At the r2SCAN0 level, cotunnite-type BaBrCl shows a unit cell volume of 376.8 Å³ and a number of atoms in the cell of 12.

According to r2SCAN+rVV10, Au3 Pt1 Sb1 Sc4 Sn3 (#160) has a volume of the conventional unit cell (hexagonal axes, 36 atoms) of 792.7 Å³.

According to PET-MAD-S 1.6 (machine-learned potential), zinc-blende CdS (F-43m) has a unit-cell volume (Z = 4) of 202.9 Å³.

At the PET-OMat-S (machine-learned potential) level, Mo1 Ti1 (#59) shows a cell volume V (8 atoms) of 129.9 Å³ and a volume per atom of 16.23 Å³.

According to PBEsol, Hf1 Li1 Pb1 Rh1 (#216) has a cell volume V (Z = 4) of 268.9 Å³.

According to PBE, rock-salt YSb (#225) has a unit cell volume (8 atoms) of 238.9 Å³ and a volume per atom of 29.86 Å³.

According to PBEsol, Al3 As3 In1 P1 (#156) has a unit cell volume of 187.9 Å³ and a number of atoms in the cell of 8.

According to EAM (force field), Ta2 W3 (#69) has a unit-cell volume of 332.2 Å³, a number of atoms in the cell of 20 and a volume per atom of 16.61 Å³.